{"formula": "tetragonal InSbSe2", "sg": "P4/mmm", "xc": "HSE06", "cell volume [Å³]": 102.6, "number of formula units Z": 1}
{"formula": "RbLiPtF6", "sg": "P312", "xc": "r2SCAN", "volume of the conventional unit cell [Å³]": 148.2, "number of atoms in the cell": 9, "volume per atom [Å³]": 16.47}
{"formula": "monoclinic Ge5SbTe7", "sg": "Cm", "xc": "r²SCAN+rVV10", "unit-cell volume [Å³]": 1461, "number of formula units Z": 4, "volume per atom [Å³]": 28.09}
{"formula": "orthorhombic silicon monoselenide", "sg": "Pnma", "xc": "r2SCAN", "unit cell volume (Z = 4) [Å³]": 184.9}
{"formula": "rock-salt rubidium iodide", "sg": "Fm-3m", "xc": "revPBE+D3", "cell volume V (Z = 4) [Å³]": 402.3, "volume per atom [Å³]": 50.29}
{"formula": "2H-niobium disulphide", "sg": "P63/mmc", "xc": "r²SCAN+rVV10", "unit cell volume (6 atoms) [Å³]": 118.3}
{"formula": "orthorhombic ordered Ga0.5Al0.5Sb", "sg": "Pmm2", "xc": "r2SCAN", "unit cell volume (12 atoms) [Å³]": 349.9}
{"formula": "SiC", "sg": "P3m1", "xc": "Tersoff (force field)", "unit cell volume (6 atoms) [Å³]": 63.28, "volume per atom [Å³]": 10.55}
{"formula": "tetragonal ZnNaLi2F6", "sg": "I4/m", "xc": "PET-MAD-S 1.6 (machine-learned potential)", "unit-cell volume (Z = 2) [Å³]": 238.0}
{"formula": "triclinic W2ScFeO8", "sg": "P-1", "xc": "r²SCAN+U", "unit-cell volume (Z = 2) [Å³]": 276.2, "volume per atom [Å³]": 11.51}
{"formula": "monoclinic tungsten tetrachloride", "sg": "C2/m", "xc": "revTPSS", "unit cell volume (20 atoms) [Å³]": 659.2}
{"formula": "rhombohedral Ta3CP2", "sg": "R32", "xc": "PET-OMAD-S (machine-learned potential)", "conventional cell volume (hexagonal axes, 18 atoms) [Å³]": 254.6}
{"formula": "monoclinic Na3InP2O8", "sg": "C2/m", "xc": "r2SCAN", "unit-cell volume (28 atoms) [Å³]": 331.5, "volume per atom [Å³]": 11.84}
{"formula": "cubic Ge2HfTiO6", "sg": "Fm-3m", "xc": "PBEsol", "volume of the conventional unit cell [Å³]": 494.8, "number of formula units Z": 4, "volume per atom [Å³]": 12.37}
{"formula": "Ta2H", "sg": "C2/m", "xc": "PBE", "conventional cell volume (6 atoms) [Å³]": 77.23}
{"formula": "monoclinic Ga8Ra8O19", "sg": "C2/m", "xc": "r2SCAN", "unit cell volume (Z = 2) [Å³]": 1158, "volume per atom [Å³]": 16.55}